Calculated properties

Crystal, Space group, Case, Theory, Phonon frequency below which 50% of the heat is carried for a grain size of 100 nm [cm-1], Phonon frequency below which 90% of the heat is carried for a grain size of 100 nm [cm-1]
Ba2HOBr, P3m1, at 300 K, r²SCAN+rVV10, 56, 100
In4BiAgS8, R3m, at 300 K, r2SCAN meta-GGA, 34, 129
MgZn2As2O8, P2_1/c, at 300 K, r2SCAN meta-GGA, 58, 240
MoGdO4F, P2_1/c, at 300 K, r2SCAN meta-GGA, 53, 410